Calculated properties

cubic Cs4(O2)6Cl [#204]
functional: r²SCAN
DOS effective mass md* of the conduction band: 2.8 mₑ
effective DOS Nc (T = 300 K): 1.2e+20 cm⁻³
ΔE to next CB (same spin): 0.01 eV
E_CBM(opposite spin) − E_CBM: 0.63 eV
effective hole mass: 2.5 mₑ
hole density-of-states effective mass: 2.8 mₑ

tetragonal Y2NiIrB2N2 [#115]
functional: r²SCAN
interband ε2 at 3 eV: 9.4
interband ε2 at 5 eV: 5.5

orthorhombic Au5Zn6 [#71]
functional: r²SCAN
closest Au–Zn contact distance: 2.62 Å

rhombohedral Li4RaAs2 [#166]
functional: r²SCAN
calculated band gap Eg: 1.00 eV

tetragonal IrZn3 [#139]
functional: r²SCAN
plasma frequency: 5.31 eV
rms Fermi velocity ⟨v_F²⟩^(1/2): 6.83 ×10⁵ m/s
interconnect figure of merit ρλ: 12.6 ×10⁻¹⁶ Ω m²
minimum plasma frequency: 4.56 eV
maximum plasma energy ħω_p: 5.65 eV
resistivity scaling figure of merit ρλ for the best axis: 11.0 ×10⁻¹⁶ Ω m²

monoclinic Au3SbS3 [#14]
functional: r²SCAN+rVV10
energy above the convex hull: 40 meV/atom
cohesive energy: 3.46 eV/atom
mass per unit volume: 8.75 g cm⁻³
formation energy per atom including spin-orbit coupling: -0.095 eV/atom

tetragonal KNaLiVSe4 [#82]
functional: GGA-PBEsol
cell volume per atom: 26.6 Å^3/atom

triclinic Na2Al4O7 [#2]
functional: r²SCAN
formation energy ΔEcp relative to the most competing phases: 41 meV/atom